First-principles data

formula; symmetry; method; result
MoO2Se; P4/mmm; PET-OMat-S (machine-learned potential); cell volume (4 atoms) 73.17 Å³
lithium thioantimonate (Li3SbS4); I-42m, tetragonal; DFT-LDA; "unit-cell volume 329.0 Å³; number of formula units Z 2"
Al4AgCo; R-3m, rhombohedral; SevenNet-l3i5 (machine-learned potential); "unit cell volume (hexagonal axes, Z = 3) 309.7 Å³; volume per atom 17.21 Å³"
GdRh; Pm-3m; revPBE+D3; "unit cell volume 39.10 Å³; number of atoms in the cell 2"
BaNi2Ge; P63/mmc; SevenNet-l3i5 (machine-learned potential); "cell volume V 169.3 Å³; number of formula units Z 2"
vanadium disulfide (VS2); R3m, rhombohedral; HSE06+D3(BJ); cell volume V (hexagonal axes, 9 atoms) 145.7 Å³
TiZr; C2/m, monoclinic; EAM (force field); "volume of the unit cell 162.0 Å³; number of formula units Z 4"
silicon diselenide (SiSe2); C2221, orthorhombic; PET-OMat-S (machine-learned potential); "unit cell volume 717.8 Å³; number of atoms in the cell 24"